Compound  Space group  Case  Functional  Result
CdHg2Zn2Te5  Cm  -  DFT (LDA)  calculated ε(lowest unoccupied) − ε(highest occupied) 0.109 eV
BiSb5Se6Te3  P1  neutral Bi interstitial, 30-atom cell  LAK  calculated ε(lowest unoccupied) − ε(highest occupied) 0.000 eV
ordered GaAs0.875Sb0.125  P3m1  Al_Ga (site 8 of 8), 4.17% Al substitution  DFT-r2SCAN  calculated ε(lowest unoccupied) − ε(highest occupied) 0.147 eV
beta-CuCNS  P63mc  W_Cu, substitution level 1/8  M06-2X  calculated ε(lowest unoccupied) − ε(highest occupied) 3.404 eV; total spin magnetic moment of the cell 1 Bohr magnetons; largest single-site spin moment (m_max) 0.361 Bohr magnetons
CdSe  Fm-3m  Sb substituting for Cd, 1 in 16  DFT-r2SCAN  calculated ε(lowest unoccupied) − ε(highest occupied) 0.000 eV
ScYN2  P2/m  -  DFT-PBEsol  calculated ε(lowest unoccupied) − ε(highest occupied) 0.000 eV